Calculated properties

Calculations on MgPt2 (C2/m) with r2SCAN yield an average partial charge on magnesium by Bader partitioning of 1.64 e and an average partial charge on platinum by Bader partitioning of -0.82 e.

With r2SCAN, we obtain for Ti3InN (Cmcm) an average partial charge on titanium by Bader partitioning of 1.15 e, an average partial charge on indium by Bader partitioning of -1.47 e and an average partial charge on nitrogen by Bader partitioning of -2.00 e.

With r²SCAN+rVV10, we obtain for TcHBrCl6 (#1) an average partial charge on technetium by Bader partitioning of 1.68 e, an average partial charge on hydrogen by Bader partitioning of 0.42 e, an average partial charge on bromine by Bader partitioning of 0.19 e and an average partial charge on chlorine by Bader partitioning of -0.38 e.

Calculations on Cu2LiP2 (#139) with r2SCAN yield an average partial charge on lithium by Bader partitioning of 0.91 e, an average partial charge on copper by Bader partitioning of 0.23 e and an average partial charge on phosphorus by Bader partitioning of -0.68 e.

With r2SCAN, we obtain for Ag4La (#139) an average partial charge on lanthanum by Bader partitioning of 1.57 e and an average partial charge on silver by Bader partitioning of -0.39 e.

Calculations on C16H12FeO2Se (#2) with r²SCAN+rVV10 yield an average partial charge on iron by Bader partitioning of 0.86 e, an average partial charge on carbon by Bader partitioning of 0.04 e, an average partial charge on oxygen by Bader partitioning of -1.20 e and an average partial charge on selenium by Bader partitioning of 0.09 e.

Calculations on Co7Ge4 (#187) with r2SCAN yield an average partial charge on cobalt by Bader partitioning of -0.03 e and an average partial charge on germanium by Bader partitioning of 0.05 e.

With r²SCAN+U, we obtain for MnUF6·3H2O (C2/c) an average partial charge on manganese by Bader partitioning of 1.66 e, an average partial charge on uranium by Bader partitioning of 2.93 e, an average partial charge on oxygen by Bader partitioning of -1.26 e, an average partial charge on hydrogen by Bader partitioning of 0.64 e and an average partial charge on fluorine by Bader partitioning of -0.78 e.

With r2SCAN, we obtain for RbVO8P2 (#14) an average partial charge on rubidium by Bader partitioning of 0.92 e, an average partial charge on vanadium by Bader partitioning of 2.39 e, an average partial charge on phosphorus by Bader partitioning of 3.87 e and an average partial charge on oxygen by Bader partitioning of -1.38 e.

With r2SCAN, we obtain for PtPd3Se4 (#84) an average partial charge on palladium by Bader partitioning of 0.21 e, an average partial charge on platinum by Bader partitioning of 0.03 e and an average partial charge on selenium by Bader partitioning of -0.17 e.

Calculations on MnFe2 (C2/m) with r2SCAN yield an average partial charge on manganese by Bader partitioning of 0.22 e and an average partial charge on iron by Bader partitioning of -0.11 e.

With r2SCAN, we obtain for Zr4N3 (#12) an average partial charge on zirconium by Bader partitioning of 1.49 e and an average partial charge on nitrogen by Bader partitioning of -1.99 e.